First-principles data

[DFT (r2SCAN)] tetragonal perovskite BaTiO3: average QTAIM charge of Ba = 1.58 e, average QTAIM charge of Ti = 2.30 e, average QTAIM charge of O = -1.29 e
[r²SCAN with HSE06 band edges] crystalline Hf3AlN4–ZrO2 interface, with 2 interfacial O atoms per nm² (remark: a learned potential made the glass; doubtful): ΦBp = 4.377 eV
[DFT (r2SCAN)] Ge substituting for Si at the type-A CoSi2(111)/Si(111) interface, 1.95 x 10^14 cm^-2 (remark: an idealized interface; this method failed its lab check): n-type Schottky barrier ΦBn = 0.26 eV, p-type Schottky barrier height = 0.51 eV
[DFT (r2SCAN)] Li2TaNbO6 in #38: a = 5.646 Å, b = 6.562 Å, unit-cell edge length c = 7.541 Å, crystallographic density Dx = 4.562 g/cm³, mean nearest-neighbour (NN) spacing = 1.895 Å, smallest first-neighbour distance of tantalum = 1.785 Å